D022 Ga3Nb, [001] axis strained uniaxially by -0.8% by PET-OMat-S (machine-learned potential) -> energy relative to the unstrained cell 0.867 meV/atom, uniaxial stress, positive in tension -2.146 GPa